Simulation summary

Formula, Space group, Case, Theory, Result
trigonal NaGaSe2, "P-3m1, #164", -, DFT-r2SCAN, mean atomic volume 21.5 Å³ per atom
triclinic Y2Ag2MgGa2, "P-1, #2", C2/m ordered phase, r2SCAN+D3(BJ)-ATM, electronic DOS in a window of about ±0.4 eV centered on the Fermi energy 0.523 states/eV per atom
triclinic Ca2Fe3O8, "P-1, #2", "neutral missing oxygen atom, Wyckoff 2i, x = 0.39, y = 0.17, z = 0.22, oxygen-rich growth", r2SCAN+U, variation of the total magnetic moment 0.0 μB
orthorhombic europium(II) tetraborate, "Pmn21, #31", -, DFT-r2SCAN, modulus of rigidity (G) 131 GPa; Young's modulus E 309 GPa; Poisson's coefficient ν 0.18; D_calc 5.07 g cm⁻³; incompressibility K 163 GPa; A^U 0.05
Hf3Zr3In2, Pmmm, -, DFT-r2SCAN, electric field gradient V_zz at In -0.71 ×10²¹ V/m²; η of the EFG at In 0.93; unsigned quadrupole coupling constant (QCC) of In 13.2 MHz; highest zero-field quadrupole resonance frequency of the In nuclei 2.04 MHz
trigonal Nb2V4O9, "P-3c1, #165", -, r2SCAN+U, magnetic moment 0.00 μB/atom
trigonal PuBr2, "P-3m1, #164", -, r2SCAN+rVV10, Pu 6d PDOS at E_F (states/eV/Pu atom) 0.022; Pu 5f PDOS at E_F (states/eV/Pu atom) 1.15; Br 4p PDOS at E_F (states/eV/Br atom) 0.020
orthorhombic silver thioarsenate, "Pmn21, #31", biaxially strained by -1% in the (100) plane, DFT-PBEsol, strain energy per atom 1.226 meV per atom; average in-plane stress (σ_xx + σ_yy)/2 (tensile > 0) -0.860 GPa